At the BEEF-vdW against the same mixture relaxed again level, dolomite-type SrSn(BO3)2 in R-3 (compare: mixture) shows an energy in BEEF-vdW above the mixture of its competing phases of -49 meV per atom.